Computed values

Compound & Space group & System & Functional & Seebeck coefficient with 10¹⁹ electrons per cm³ at 900 K by AMSET [μV/K] & Peak power factor with electrons at 900 K by AMSET [μW/(cm K²)] & Peak power factor with electrons at 900 K by AMSET along the best axis [μW/(cm K²)] & Ratio of the best axis's peak power factor with electrons at 900 K by AMSET to the worst axis's at that doping & Peak figure of merit with electrons at 900 K for an assumed lattice \\
\hline
Bi2MoO6 & Pca21 & temperature: 900, bands: hse06, carriers: electrons, doping: 19 & AMSET without the carriers' screening of phonons (r2SCAN's bands fitted to HSE06's, with spin-orbit coupling) & -508 & 1.2 & 3.0 & 37.8 & 0.10 \\